Simulation summary

Ca2Cu3Ga5 (Ibam) by r2SCAN meta-GGA -> DOS(E_F) 0.34 per eV per atom